Formula  Symmetry  Method  Calculated excess of the least direct gap over the band gap by G0W0, before the exciton [eV]
tetragonal CaSO₄  I4₁/amd, tetragonal  G0W0@r²SCAN  0.00
rhombohedral K₂HfCl₆  R3̄, rhombohedral  G0W0@r²SCAN  0.00
monoclinic Na₂MgSnS₄  P2/m, monoclinic  G0W0@r²SCAN  0.16
trigonal NaScP₂Se₆  P3̄1c, trigonal  G0W0@r²SCAN  0.01
double perovskite Cs₂NaInCl₆  -  G0W0@r²SCAN  0.00
tetragonal CsKO  P4/nmm, tetragonal  G0W0@r²SCAN  0.00
orthorhombic SrB₃PO₈  P2₁2₁2₁, orthorhombic  G0W0@r²SCAN  0.00
trigonal LiLuZnN₂  P3m1, trigonal  G0W0@r²SCAN  0.00